r2SCAN+rVV10 with HSE06 band edges predicts that the Pm_Bi defect in monoclinic BiSb₃Te₆ (Cm, #8) (at the allowed chemical potentials that minimize its formation energy) has a defect formation energy at mid-gap of 0.75 eV.